Simulation summary

Mo2CSi [Pmm2]
functional: GGA-PBEsol
remark: without LO-TO splitting
highest phonon wavenumber at q = 0 (without LO–TO splitting): 567 cm⁻¹